CuAu-ordered In₀.₅Al₀.₅As, Fe replacing In / HSE06 / transition level ε(0/-) measured from the VBM: 0.55 eV / transition level ε(0/-) measured down from the CBM: 0.98 eV
CuAu-ordered CuAlS₂, F replacing S / r2SCAN with HSE06 band edges / transition level ε(+/-) measured from the VBM: 1.71 eV / transition level ε(+/-) measured down from the CBM: 1.04 eV
monoclinic Rb₄ThMo₄O₁₆ (C2/c, #15), O vacancy, site 8f at 0.18 0.29 0.08 / DD-RSH-CAM (remark: further charges may be stable) / transition level ε(2+/+) measured from the VBM: 4.22 eV / transition level ε(2+/+) measured down from the CBM: 3.03 eV
monoclinic MgTi₂O₂(PO₄)₂ (P2₁/c, #14), Mg on the Ti site / r2SCAN with HSE06 band edges / transition level ε(-/2-) measured from the VBM: 2.18 eV / transition level ε(-/2-) measured down from the CBM: 2.89 eV
cubic ordered Cd₀.₈₇₅Zn₀.₁₂₅Te (F4̄3m, #216), N replacing Te, site 16e at 0.87 0.87 0.87 / r2SCAN+rVV10 with HSE06 band edges / transition level ε(0/-) measured from the VBM: 0.08 eV / transition level ε(0/-) measured down from the CBM: 1.53 eV
ZrSiO4 (I41/amd), F on O's site next to Y on Zr's site / r²SCAN (remark: the host may rearrange around F_O–Y_Zr(-2)) / transition level ε(0/2-) measured from the VBM: 4.95 eV
high-temperature La₂WO₆, N replacing O, site 2a at 0 0.45 0.54 / r2SCAN with HSE06 band edges / transition level ε(3+/2+) measured from the VBM: 0.94 eV / transition level ε(3+/2+) measured down from the CBM: 3.39 eV
monoclinic Sr₂(CN₂)Cl₂ (C2/m, #12), La replacing Sr / HSE06 / transition level ε(+/-) measured from the VBM: 4.46 eV / transition level ε(+/-) measured down from the CBM: 1.00 eV
tetragonal ordered BeTe₀.₅Se₀.₅ (I4̄2d, #122), Li replacing Be / r2SCAN with HSE06 band edges (remark: further charges may be stable) / transition level ε(0/-) measured from the VBM: 0.49 eV / transition level ε(0/-) measured down from the CBM: 2.47 eV
Mg2SiSe4 (Pnma), P on Si's site / DD-RSH-CAM / transition level ε(+/-) measured from the VBM: 2.16 eV / transition level ε(+/-) measured down from the CBM: 1.41 eV / transition level ε(-/3-) measured from the VBM: 3.12 eV / transition level ε(-/3-) measured down from the CBM: 0.45 eV
orthorhombic Sb2Se3 (Pnma), B on Sb's site, site 4c at 0.03 0.25 0.17 / r2SCAN+rVV10 with HSE06 band edges (remark: further charges may be stable) / transition level ε(0/2-) measured from the VBM: 1.19 eV / transition level ε(0/2-) measured down from the CBM: 0.22 eV
orthorhombic Al₂O₃ (Pna2₁, #33), C replacing O, site 4a at 0.02 0.82 0.13 / HSE06 / transition level ε(4+/3+) measured from the VBM: 1.80 eV / transition level ε(4+/3+) measured down from the CBM: 5.20 eV / transition level ε(3+/+) measured from the VBM: 2.39 eV / transition level ε(3+/+) measured down from the CBM: 4.60 eV / transition level ε(-/2-) measured from the VBM: 4.20 eV / transition level ε(-/2-) measured down from the CBM: 2.80 eV
monoclinic Ag₂HgSnTe₂S₂ (C2, #5), La replacing Hg / HSE06 / transition level ε(+/0) measured from the VBM: 0.65 eV / transition level ε(+/0) measured down from the CBM: 0.00 eV
orthorhombic CdBeS₂ (Pna2₁, #33), Cd interstitial / HSE06 / transition level ε(2+/+) measured from the VBM: 2.50 eV / transition level ε(2+/+) measured down from the CBM: 1.10 eV / transition level ε(+/0) measured from the VBM: 2.74 eV / transition level ε(+/0) measured down from the CBM: 0.86 eV / transition level ε(0/-) measured from the VBM: 3.07 eV / transition level ε(0/-) measured down from the CBM: 0.52 eV
monoclinic In₃AsP₂ (Cc, #9), As vacancy / HSE06 (remark: further charges may be stable) / transition level ε(+/-) measured from the VBM: 0.83 eV / transition level ε(+/-) measured down from the CBM: 0.24 eV
Cu2CdSnTe2S2 (Fmm2), F on Te's site / r2SCAN+rVV10 with HSE06 band edges / transition level ε(+/-) measured from the VBM: 0.23 eV / transition level ε(+/-) measured down from the CBM: 0.33 eV